Computed values

| Formula | Space group | Functional | Result |
|---|---|---|---|
| CaSc2ZrO6 | R3 | DFT-r2SCAN | energy above hull 41 meV/atom; cohesive energy 6.97 eV/atom; density 4.21 g/cm³ |
| C12H15O2S4Sb | P-1, No. 2 | r2SCAN+rVV10 | energy above hull 185 meV/atom; cohesive energy 4.49 eV/atom; density 1.85 g/cm³; formation energy with spin-orbit coupling -0.130 eV/atom |
| AgTl2BrCl2 | Cmcm, No. 63 | r2SCAN+rVV10 | energy above hull 98 meV/atom; cohesive energy 2.86 eV/atom; density 5.88 g/cm³; formation energy with spin-orbit coupling -0.806 eV/atom |
| cesium potassium sodium arsenide (CsKNaAs) | P-3m1, No. 164 | r2SCAN+rVV10 | energy above hull 0.0 meV/atom; cohesive energy 1.98 eV/atom; density 3.16 g/cm³ |
| ordered Rb2AuBr0.5Cl0.5 | P2/m, No. 10 | r2SCAN+rVV10 | energy above hull 65 meV/atom; cohesive energy 2.85 eV/atom; density 4.54 g/cm³; formation energy with spin-orbit coupling -1.097 eV/atom |
| K3B12H12Cl | R-3m, No. 166 | DFT-r2SCAN | energy above hull 7 meV/atom; cohesive energy 4.32 eV/atom; density 1.58 g/cm³ |
| cesium lanthanum copper sulfide (Cs2La4Cu4S9) | C2/m, No. 12 | r2SCAN+rVV10 | energy above hull 32 meV/atom; cohesive energy 4.97 eV/atom; density 4.78 g/cm³ |
| C12H12B2F4N4O | P21, No. 4 | r2SCAN+rVV10 | energy above hull 214 meV/atom; cohesive energy 5.15 eV/atom; density 1.65 g/cm³ |
| AlNbO4 | C2/m | DFT-r2SCAN | energy above hull 39 meV/atom; cohesive energy 6.62 eV/atom; density 4.32 g/cm³ |
| strontium bismuth plutonium oxide (Sr2BiPuO6) | C2/m, No. 12 | r2SCAN+U | energy above hull 59 meV/atom; density 7.55 g/cm³ |
| KPdCr2O8 | P-3 | DFT-r2SCAN | energy above hull 25 meV/atom; cohesive energy 4.47 eV/atom; density 3.67 g/cm³ |
| Cu5PS4Cl2 | Amm2, No. 38 | DFT-r2SCAN | energy above hull 46 meV/atom; cohesive energy 3.51 eV/atom; density 4.44 g/cm³ |